compound  space group  functional  result
Li₂Mn₃O₅  C2/m, #12  DFT-r2SCAN  density 4.63 g/cm³; cohesive energy 4.82 eV/atom; states at Fermi level 0.13 per eV per atom
Zr₄CN₃  Pm3̄m, #221  DFT-PBEsol  density of states within about 0.2 eV of the Fermi level 0.290 states/eV per atom; shear modulus (Hill average) 175.5 GPa; Young's modulus (Hill average) 430.3 GPa; elastic constant C11 574.3 GPa; elastic constant C12 105.8 GPa; elastic constant C44 144.4 GPa